First-principles data

formula & space group & case & method & result \\
\hline
Ga3ZnAu2 & P4/nmm & (102) surface plane & DFT (r2SCAN) & surface energy 0.7 J/m2 \\
Zn2SeTe & Cm & on the lattice of Mn2SeTe & DFT (r2SCAN) & mean electron effective mass 0.11 m_e \\
Al3NbHf4 & P4/mmm & - & DFT (r2SCAN) & resistivity times mean free path along worst axis 45.9 ×10⁻¹⁶ Ω m² \\
RhPdNi2Ge2 & P4mm & - & HISS & density of states within about 0.4 eV of the Fermi level 0.264 states/eV per atom \\